First-principles data

NaGdRu$_3$Si$_3$ (space group P4/nmm, #129) by DFT-r2SCAN -> modulus of elasticity in shear 53 GPa, elastic modulus 134 GPa
LiBTeO$_5$ (space group P-1, #2) by DFT-r2SCAN -> modulus of elasticity in shear 87 GPa, elastic modulus 217 GPa
Mn$_3$CoPt$_{12}$ (space group P4/mmm, #123) by DFT-r2SCAN -> modulus of elasticity in shear 90.8 GPa, elastic modulus 241 GPa, Poisson's ratio ν 0.33, ρ$_{calc}$ 17.9 g/cm3, incompressibility K 232 GPa, universal anisotropy 0.40
MgTiMo(PO$_4$)$_3$ (space group R3c, #161) by r2SCAN+U -> modulus of elasticity in shear 52 GPa, elastic modulus 137 GPa
Ba$_6$AsS$_4$ (space group Cmcm, #63) by r2SCAN+rVV10 -> modulus of elasticity in shear 19.9 GPa, elastic modulus 50.6 GPa, Poisson's ratio ν 0.27, ρ$_{calc}$ 4.44 g/cm3, incompressibility K 36.6 GPa, universal anisotropy 0.43
BaLa$_4$Ag$_5$ (space group P4/mmm, #123) by DFT-r2SCAN -> modulus of elasticity in shear 17 GPa, elastic modulus 44 GPa
beta-lanthanum scandium borate (space group R32, #155) by DFT-r2SCAN -> modulus of elasticity in shear 47.3 GPa, elastic modulus 129 GPa, Poisson's ratio ν 0.37, ρ$_{calc}$ 3.80 g/cm3, incompressibility K 152 GPa, universal anisotropy 3.0; vs expt.: LaSc3(BO3)4 (phase not stated): density 3.8 g/cm³ (single crystal)
Ba$_2$Ru$_2$Ga$_5$ (space group P4/mmm, #123) by DFT-r2SCAN -> modulus of elasticity in shear 24.0 GPa, elastic modulus 63.1 GPa, Poisson's ratio ν 0.31, ρ$_{calc}$ 5.83 g/cm3, incompressibility K 51.2 GPa, universal anisotropy 7.4
sodium metasilicate (space group Cmc2$_1$, #36) by DFT-r2SCAN -> modulus of elasticity in shear 37.5 GPa, elastic modulus 95.2 GPa, Poisson's ratio ν 0.27, ρ$_{calc}$ 2.65 g/cm3, incompressibility K 68.7 GPa, universal anisotropy 0.68; vs expt.: density 2.61 g/cm³ (orthorhombic, 293 K)
La$_3$YSb$_2$ (space group Immm, #71) by r2SCAN+rVV10 -> modulus of elasticity in shear 29.6 GPa, elastic modulus 75.6 GPa, Poisson's ratio ν 0.28, ρ$_{calc}$ 6.50 g/cm3, incompressibility K 56.0 GPa, universal anisotropy 0.40
Li$_4$Ni$_3$Ti$_3$Nb$_2$O$_{16}$ (space group Cm, #8) by r2SCAN+U -> modulus of elasticity in shear 67 GPa, elastic modulus 173 GPa
rubidium iron pyrophosphate (space group P2$_1$/c, #14) by r2SCAN+U -> modulus of elasticity in shear 39 GPa, elastic modulus 97 GPa